Q: What does r²SCAN+U give for Br6 Ce1 In2 K1 in R3?
A: The total magnetic moment per formula unit is 1.0 μB.

Task: estimate the r²SCAN+rVV10 result for Cd1 F6 Hg2 Sb1 in P-31m.
Answer: total magnetic moment 0.00 μB/formula unit

Task: estimate the r2SCAN result for CaVO2 in R-3m (remark: not the ground state).
Answer: total magnetic moment 3.0 μB/formula unit

Q: What does r²SCAN+U give for Co3 O12 Ru1 Sr4 in I4_1/a (remark: the magnetic order is undecided)?
A: The total magnetic moment per formula unit is 13.0 μB.